Simulation summary

TiMnPt6 [P4/mmm, tetragonal] | r²SCAN | site-projected magnetic moment of Mn 4.17 μB
Na2SrPuS4 [P2/m, monoclinic] | r²SCAN | site-projected magnetic moment of Pu 4.05 μB
CuMg2Ta2O8 [C2/c, monoclinic] | r²SCAN | site-projected magnetic moment of Cu 0.71 μB
Y6Si2C [P21/c, monoclinic] | r²SCAN | site-projected magnetic moment of C -0.05 μB
Sc5GaSb2 [I4/mcm, tetragonal] | r²SCAN | site-projected magnetic moment of Ga -0.06 μB | site-projected magnetic moment of Sb -0.05 μB
SrLa2Rh [P63/mmc, hexagonal] | r²SCAN | site-projected magnetic moment of Sr 0.06 μB | site-projected magnetic moment of Rh 0.03 μB
LiCu2PdCl6 [P1, triclinic] | r²SCAN | site-projected magnetic moment of Pd 0.03 μB
RbPuP2S7 [P21/c, monoclinic] | r²SCAN | site-projected magnetic moment of Pu 4.80 μB
Eu2SI2 [R-3m, rhombohedral] | r²SCAN+rVV10 | site-projected magnetic moment of Eu 6.84 μB | site-projected magnetic moment of S -0.07 μB | site-projected magnetic moment of I -0.04 μB
Hf3Zr3FeTe2 [P-62m, hexagonal] | r²SCAN | site-projected magnetic moment of Zr 0.05 μB | site-projected magnetic moment of Fe 1.60 μB
C13H13CuN3O3 [P21, monoclinic] | r²SCAN+rVV10 | site-projected magnetic moment of Cu 0.63 μB
CsPbPuI6 [P312] | r²SCAN+U | site-projected magnetic moment of Pu 4.93 μB
TlCuUS4 [P21/m] | r²SCAN | site-projected magnetic moment of U 1.46 μB
La6Co2N [C2/m, monoclinic] | r²SCAN+rVV10 | site-projected magnetic moment of Co 0.07 μB
Cr4InGeC2 [P-6m2, hexagonal] | r²SCAN | site-projected magnetic moment of In -0.08 μB | site-projected magnetic moment of Ge 0.09 μB
ScHfCo2 [P4/mmm, tetragonal] | r²SCAN | site-projected magnetic moment of Sc -0.29 μB | site-projected magnetic moment of Hf -0.27 μB | site-projected magnetic moment of Co 1.24 μB
LiTl4Np3Te8 [R-3m] | r²SCAN+rVV10 | site-projected magnetic moment of Np 3.59 μB
Sc8GaSn2 [C2/m, monoclinic] | r²SCAN | site-projected magnetic moment of Sn -0.03 μB
Na2NiMnO4 [P2/m] | r²SCAN+U | site-projected magnetic moment of Ni -1.66 μB | site-projected magnetic moment of Mn 2.68 μB
V3MnRu2 [P4/mmm] | r²SCAN | site-projected magnetic moment of Mn -2.55 μB | site-projected magnetic moment of Ru -0.30 μB
Rb4AmF10 [C2/m, monoclinic] | r²SCAN | site-projected magnetic moment of Am 3.81 μB
Mo2Fe3Co [P63/mmc, hexagonal] | r²SCAN | site-projected magnetic moment of Mo 0.13 μB | site-projected magnetic moment of Fe 2.70 μB | site-projected magnetic moment of Co 1.85 μB
V(PO4)F [P-1, triclinic] | r²SCAN+U | site-projected magnetic moment of F -0.04 μB
NaAgMnTe3 [P21/m, monoclinic] | r²SCAN+rVV10 | site-projected magnetic moment of Mn 3.87 μB